Calculated properties

1. Co₂FeSi in P4/mmm: r2SCAN meta-GGA ratio of absorption cross-section to particle volume for a small sphere suspended in water at wavelengths of 400 to 700 nm 12 μm²/μm³, ratio of absorption cross-section to particle volume for a small sphere suspended in water at wavelengths of 700 to 1350 nm 7.1 μm²/μm³
2. V₂MoMn₃ in P4/mmm: r2SCAN meta-GGA ratio of absorption cross-section to particle volume for a small sphere suspended in water at wavelengths of 400 to 700 nm 9.9 μm²/μm³, ratio of absorption cross-section to particle volume for a small sphere suspended in water at wavelengths of 700 to 1350 nm 5.3 μm²/μm³